First-principles data

Task: estimate the r2SCAN result for tetragonal Na$_7$O$_2$I$_2$Cl [No. 139].
Answer: cell volume V (24 atoms) 519.8 Å³ and volume per atom 21.66 Å³

Task: estimate the r2SCAN result for orthorhombic Th$_2$RhSi$_3$ [No. 44].
Answer: unit cell volume 246.6 Å³ and number of atoms in the cell 12